Computed values

GGA-PBE run on B2FeO6Y [R-3, no. 148] finished: formation energy = -2.42 eV/atom
r²SCAN run on F4LiMo [I4_1md, no. 109] finished: magnetic moment = 0.00 μB/atom
phonons alone in r²SCAN, at 300 K run on MgIrCuBe [F-43m] finished: mean free path of electrons at 300 K in r2SCAN = 13.7 nm
GGA-PBEsol run on zinc-blende GaAs [F-43m], -0.5% uniaxial strain along [110] finished: density = 5.302 g/cm³, mean distance to the nearest neighbour = 2.449 Å, shortest distance from As to its first shell of neighbours = 2.449 Å, longest distance from As to its first shell of neighbours = 2.452 Å, mean transverse strain = 0.110 % [observed: unstrained GaAs (F-43m): density 5.3 g/cm³ (298 K)]